Calculated properties

* Cd4 S2 Se1 Te1 (P-4m2, no. 115): PBEsol conventional cell volume 223.0 Å³, number of formula units Z 1
* Mg9NiAu6 (Pm-3m): r2SCAN conventional cell volume (Z = 1) 277.9 Å³
* Sb1 Se1 Y1 (I4/mmm, no. 139): optB88-vdW conventional cell volume 312.3 Å³, number of atoms in the cell 12
* Ba2 In2 Se5 (Pbca, no. 61): PBE0 conventional cell volume 2277 Å³, number of atoms in the cell 72, volume per atom 31.62 Å³